Simulation summary

Fe3Co2B2 (Cmmm), dilute Cu solute / DFT-r2SCAN / solution energy of Cu relative to its pure element: 0.41 eV / solution enthalpy ΔH_sol of Cu at the solid solubility limit: 0.41 eV / ΔV_rel(Cu): 0.7 Å^3 / ΔH_sol(saturation) − ΔH_sol(elemental reference): 0.00 eV
FeCoB2 (Pmc21), dilute Cu solute / DFT-r2SCAN / solution energy of Cu relative to its pure element: 0.40 eV / solution enthalpy ΔH_sol of Cu at the solid solubility limit: 0.40 eV / ΔV_rel(Cu): 1.5 Å^3 / ΔH_sol(saturation) − ΔH_sol(elemental reference): 0.00 eV